First-principles data

SbSeCl [Cm, #8] by HSE06+D3(BJ) (remark: doubtful: it includes the strain energy of another functional's geometry) -> total-energy difference E − E(ordered P21/m) -1.113 meV/atom